Computed values

## AgCuIn2Te4 (#82), (110) slab
r2SCAN+rVV10 results
remark: perhaps lowered by a distortion
E_surf: 0.72 J/m^2

## amorphous Mg0.4Si0.36La0.24O0.969N0.341
hybrid DFT (HSE06) results
remark: a learned potential made the glass
theoretical E_gap (incl. tail states): 3.923 eV

## RbInS2 (#15), (111) slab, In termination above 2 Rb, from the bulk band edges
r2SCAN+rVV10 results
CBM depth below vacuum: 2.28 eV

## K3MnF6 (#14)
r2SCAN+U results
dE_g/dP: -3.0 meV/GPa
theoretical change in band gap per unit volumetric strain: 0.12 eV
theoretical direct band gap deformation potential ∂E_g,dir/∂ln V: -0.05 eV
normalized volume derivative of the magnetic moment, (V/M)(dM/dV): 0.04
K: 39.3 GPa

## dimolybdenum trioxide (Mo2O3) (#60)
the RPA on the spins' coupling (on r2SCAN+U's orbitals) results
FM stabilisation energy in the random-phase approximation (RPA): -233 meV per magnetic atom

## monolayer MoSe2 on Mg(0001)
r2SCAN+rVV10 results
unrelaxed separation energy per unit area: 0.433 J/m^2
interfacial spacing: 2.82 Å
work function Φ of the contact: 3.96 eV
ΔE_vac on adding the sheet: 0.453 eV

## Ca2Tl2N (#164)
DFT (r2SCAN) results
absorption cross section per unit volume of a small sphere in water from 400 to 700 nm: 19 μm²/μm³
absorption cross section per unit volume of a small sphere in water from 700 to 1350 nm: 4.0 μm²/μm³

## Al4SnO7 (#31)
DFT (r2SCAN) results
powder SHG coefficient: 0.30 pm/V
largest nonlinear optical coefficient d with fundamental and second harmonic polarised in the same direction: 0.61 pm/V
Miller δ: 0.035 pm/V